α-stannous sulfide was studied in the Wannier-Mott model (on r2SCAN's masses and permittivity) (remark: by the Wannier-Mott model), where its Eb (lowest singlet exciton, G0W0 QP levels) equals 0.0107 eV.